Simulation summary

Within mBEEF, intermetallic BaMgAu2Al2 (11-20) (space group P-3m1, #164) (9.0 Å film) (remark: doubtful: it includes the strain energy of another functional's geometry) is found to have a surface energy of 0.84 J/m². Within r2SCAN+U, Mg2TaVO6 (magnesium tantalum vanadium oxide) (space group R3, #146) is found to have a gap slope with pressure of -5.5 meV/GPa, a calculated gap slope with log volume of 1.03 eV, a calculated least direct gap slope with log volume of 0.91 eV, a log moment slope with log volume of 0.14 and a hydrostatic bulk modulus of 189 GPa. chalcopyrite LiInTe2 was studied in MPB, on r2SCAN+rVV10 with the gap of HSE06, where its shortest wavelength at which a waveguide's dispersion is anomalous equals 902 nm. intermetallic TiV6Mo5 (space group Cmmm, #65) was studied in r2SCAN (remark: the magnetic order is undecided), where its largest atomic moment equals 0.39 μB, its magnetisation equals 0.11 T, its size of the spin polarisation at Fermi level equals 11 % and its lead of parallel spins over the best other order equals 3 meV per magnetic atom. Ti10GaSb6 (titanium gallium antimonide) (space group P-31m, #162) was studied in r2SCAN, where its states at Fermi level with spin-orbit coupling equals 0.66 per eV per atom. KSb2Se4 (space group P-1, #2) (wavelength: 780, thickness: 2500, diameter: 30, bias: 5, gap: HSE06, bands: semilocal, hole mobility: 5, permittivity: 16) was studied in a photodiode's simulation (drift-diffusion from r2SCAN+rVV10 and HSE06, with an input set by hand) (remark: with an input set by hand), where its quantum efficiency at 780 nm equals 0.00 % and its bandwidth-efficiency product equals 0.00 GHz. Within r2SCAN+SOC, CuHg2AlTe4 (copper mercury aluminum telluride) (space group Pmn21, #31) (remark: The undoped crystal's own electrons and holes change the coefficient by 10 μV/K or more up to 10¹⁸ per cm³ at 600 K and up to 10¹⁹ at 900 K, and the second set's often at heavier doping and lower temperature too. Those values, of which some even have their sign reversed, hang on the gap, and on giving electrons and holes the same relaxation time. r2SCAN usually makes a gap too narrow. HSE06 gives these bands a gap of 0.80 eV) is found to have a undoped carriers of each sign (300 K) of 1.6e+15 per cm³, a undoped carriers of each sign (600 K) of 1.9e+17 per cm³ and a undoped carriers of each sign (900 K) of 1.4e+18 per cm³. Within r2SCAN+rVV10, (H3O)Cl·H2O (space group P21/c) is found to have an elastic constant (C11) of 22.4 GPa, an elastic constant (C12) of 12.9 GPa, an elastic constant (C13) of 18.3 GPa, an elastic constant (C22) of 33.3 GPa, an elastic constant (C23) of 18.1 GPa and an elastic constant (C33) of 40.4 GPa. Ca3SnH2 (calcium tin hydride) (space group Cmcm, #63) was studied in HSE06+SOC, where its undoped conductivity over relaxation time (300 K) equals 7.9e-05 ×10¹⁸ per Ω m s, its undoped conductivity over relaxation time (600 K) equals 0.032 ×10¹⁸ per Ω m s and its undoped conductivity over relaxation time (900 K) equals 0.32 ×10¹⁸ per Ω m s. Ba3AmRu2O9 (space group P63/mmc) was studied in r2SCAN, where its sizes of spin moments (with spin-orbit coupling, Am) equals 4.65 μB, its sizes of spin moments (with spin-orbit coupling, Ru) equals 1.21 μB and its net spin moment (with spin-orbit coupling) equals 0.84 μB per formula unit. Within r2SCAN, intermetallic La4Pt3Ga (space group Pmm2, #25) is found to have a field gradient Vzz (Ga) of 3.67 ×10²¹ V/m², a field gradient's asymmetry (Ga) of 0.80, a quadrupole coupling size (Ga) of 15.2 MHz and a highest NQR line (Ga) of 8.37 MHz. intermetallic CuPtAgAl (space group F-43m, #216) was studied in PBEsol (remark: without LO-TO splitting), where its top optical phonon equals 227 cm⁻¹. Within r2SCAN, AlTc3O12 (aluminum technetium oxide) (space group R3c, #161) is found to have a quadrupole coupling size (Tc) of 15.1 MHz and a highest NQR line (Tc) of 2.51 MHz. Within r2SCAN+rVV10 with HSE06 band edges, a vacant S site in ordered MgTe0.75S0.25 (space group Pmn21, #31) (in the growth that favours it most) (remark: further charges may be stable) is found to have a formation energy with Fermi level at valence band top (charge +2) of -1.35 eV, a formation energy with Fermi level at valence band top (charge +1) of 0.04 eV, a formation energy with Fermi level at valence band top (charge 0) of 1.21 eV, a formation energy with Fermi level at valence band top (charge -1) of 4.27 eV and a formation energy with Fermi level at valence band top (charge -2) of 8.10 eV. Within r2SCAN, the Pt–Zn antisite pair in L12 Pt3Zn (space group Pm-3m, #221) (charge: 0) is found to have an energy to exchange two nearby atoms of 0.56 eV. Ta2S (tantalum sulfide) (space group P4/nmm, #129) was studied in r2SCAN+rVV10, where its calculated band gap equals 0.00 eV.